compound	space group	case	experimental value	functional	remark	result
B2 VRu	Pm-3m	+3% biaxial strain in the (110) plane	-	r2SCAN	-	density 9.208 g/cm³; mean distance to the nearest neighbour 2.562 Å; shortest distance from Ru to its first shell of neighbours 2.562 Å; longest distance from Ru to its first shell of neighbours 2.664 Å; strain normal to the (110) plane -2.970 %
Ti2RuIr	#225	-	-	r2SCAN	-	density 11.1 g/cm³
ZrNiP	P-6m2	-	-	r2SCAN	-	density 6.797 g/cm³; mean distance to the nearest neighbour 2.381 Å; lattice constant a 3.739 Å; lattice constant c 3.649 Å; mean distance from the Zr site to its 12 nearest neighbours 2.827 Å
MnNb3O6	#182	-	-	r2SCAN	-	density 5.86 g/cm³; energy above competing phases 55 meV/atom; cohesive energy 6.45 eV/atom; states at Fermi level 0.25 per eV per atom
Y2Ni4InGa3	#115	-	-	r2SCAN	-	density 7.30 g/cm³
AcS2	#127	-	-	r2SCAN	-	density 6.29 g/cm³; energy above competing phases 8 meV/atom; cohesive energy 5.30 eV/atom
Fe6Co4NiPd	C2/m	-	-	PBEsol	-	density 8.951 g/cm³; mean distance to the nearest neighbour 2.434 Å; lattice constant a 7.624 Å; lattice constant b 6.291 Å; lattice constant c 6.003 Å; β of the conventional cell 108.5 °
tetragonal Y2Ge2O7	-	-	-	r2SCAN	-	density 5.01 g/cm³; energy above competing phases 8 meV/atom; cohesive energy 6.11 eV/atom
Zn5S2SeTe2	#12	-	-	r2SCAN	-	density 5.981 g/cm³; mean distance to the nearest neighbour 2.514 Å; lattice constant a 12.94 Å; lattice constant b 3.829 Å; lattice constant c 9.497 Å; β of the conventional cell 121.1 °
non-crystalline germanium-arsenic-antimony-tellurium (24 at.% Ge, 10 at.% As, 8 at.% Sb and 58 at.% Te)	-	-	-	r2SCAN+rVV10	a learned potential made the glass	density 5.47 g/cm³
Ti2WB2C2	#187	-	-	r2SCAN	-	density 8.12 g/cm³; cohesive energy 7.13 eV/atom; states at Fermi level 0.538 per eV per atom
CeCoGe	P4/nmm	-	-	PBEsol	-	density 8.19 g/cm³; energy above competing phases 65 meV/atom; states at Fermi level 1.69 per eV per atom
Nb2Fe3Co	#194	-	-	r2SCAN	-	density 8.40 g/cm³; energy above competing phases 52 meV/atom; cohesive energy 5.31 eV/atom; states at Fermi level 1.12 per eV per atom
MnAuS2	#187	-	-	r2SCAN	-	density 6.82 g/cm³; energy above competing phases 108 meV/atom; cohesive energy 3.66 eV/atom; states at Fermi level 0.30 per eV per atom
TaNbFe4Pt2	#123	superlattice with 2/2 periodicity	-	PBEsol	-	density 13.89 g/cm³; mean distance to the nearest neighbour 2.637 Å; lattice constant a 3.806 Å; lattice constant c 14.64 Å; mean distance from Ta to its 12 nearest neighbours 2.658 Å; mean distance from Nb to its 12 nearest neighbours 2.657 Å
InGa3N4	#160	-	-	r2SCAN	-	density 6.336 g/cm³; mean distance to the nearest neighbour 1.963 Å; lattice constant a 3.269 Å; lattice constant c 32.28 Å; mean distance from the Ga site to its 4 nearest neighbours 1.976 Å
NdHfSbO6	#149	-	-	r2SCAN	-	density 7.10 g/cm³; energy above competing phases 54 meV/atom
amorphous Si63Al37 oxynitride with 43% N	-	-	-	r2SCAN+rVV10	a learned potential made the glass	density 2.921 g/cm³; Young's modulus 168.819 GPa; mean coordination of the cations 4.117; mean bond length 1.746 Å; formation energy -2.152 eV/atom
amorphous Zr79Si21	-	-	-	r2SCAN	a learned potential made the glass	density 6.11 g/cm³
MgSiN2	Cm	-	MgSiN2 (Pna21): density 3140 kg/m³ (ceramic, 300 K)	HSE06	-	density 3.157 g/cm³; mean distance to the nearest neighbour 1.793 Å; lattice constant a 10.11 Å; lattice constant b 3.010 Å; lattice constant c 5.619 Å; β of the conventional cell 98.31 °
TaCo2Al3	P4/mmm	-	-	r2SCAN	-	density 8.110 g/cm³; mean distance to the nearest neighbour 2.509 Å; lattice constant a 2.832 Å; lattice constant c 9.698 Å; mean distance from the Ta site to its 12 nearest neighbours 2.845 Å
Mo2Ru	#123	-	-	r2SCAN	-	density 10.76 g/cm³; mean distance to the nearest neighbour 2.680 Å; lattice constant a 3.188 Å; lattice constant c 8.899 Å; mean distance from the Mo site to its 8 nearest neighbours 2.702 Å
W26S53	#8	-	-	r2SCAN+D4	-	density 7.11 g/cm³; energy above competing phases 28 meV/atom
Ru2IrO7	#14	-	-	r2SCAN+rVV10	-	density 8.04 g/cm³; energy above competing phases 7 meV/atom; cohesive energy 5.14 eV/atom; states at Fermi level 0.23 per eV per atom